formula	system	method	remark	result
amorphous aluminum-oxygen (40 at.% Al and 60 at.% O)	phosphorus at the aluminum position	hybrid DFT (HSE06)	this method missed its lab check; a learned potential made the glass; often inside a band	σ of the vertical level E − EV over sites, q = 0 → +1 0.60 eV
amorphous silicon-oxygen (33.3 at.% Si and 66.7 at.% O)	calcium at the silicon position	hybrid DFT (HSE06)	this method missed its lab check; a learned potential made the glass; HSE06 spreads holes too much in silica	σ of the vertical level E − EV over sites, q = -1 → 0 0.09 eV; σ of the vertical level E − EV over sites, q = -1 → -2 0.58 eV; σ of the vertical level E − EV over sites, q = -2 → -1 0.17 eV
amorphous zirconium-oxygen (33.3 at.% Zr and 66.7 at.% O)	nitrogen interstitial	hybrid DFT (HSE06)	this method missed its lab check; a learned potential made the glass	σ of the vertical level E − EV over sites, q = 0 → +1 0.37 eV; σ of the vertical level E − EV over sites, q = 0 → -1 0.36 eV; σ of the vertical level E − EV over sites, q = -1 → 0 0.39 eV; σ of the vertical level E − EV over sites, q = -2 → -1 0.25 eV; σ of the vertical level E − EV over sites, q = -2 → -3 0.20 eV; σ of the vertical level E − EV over sites, q = -3 → -2 0.27 eV
amorphous yttrium-oxygen (40 at.% Y and 60 at.% O)	carbon at the yttrium position	hybrid DFT (HSE06)	this method missed its lab check; a learned potential made the glass; only 2 of 5 sites gave a value	σ of the vertical level E − EV over sites, q = 0 → -1 0.07 eV
amorphous germanium-oxygen (33.3 at.% Ge and 66.7 at.% O)	copper at the germanium position	hybrid DFT (HSE06)	this method missed its lab check; a learned potential made the glass	σ of the vertical level E − EV over sites, q = 0 → -1 1.00 eV; σ of the vertical level E − EV over sites, q = -1 → 0 0.14 eV; σ of the vertical level E − EV over sites, q = -1 → -2 0.20 eV; σ of the vertical level E − EV over sites, q = -2 → -1 0.38 eV
amorphous lanthanum-silicon-oxygen (18.2 at.% La, 18.2 at.% Si and 63.6 at.% O)	aluminum at the silicon position	hybrid DFT (HSE06)	this method missed its lab check; a learned potential made the glass; only 2 of 6 sites gave a value	σ of the vertical level E − EV over sites, q = 0 → -1 0.06 eV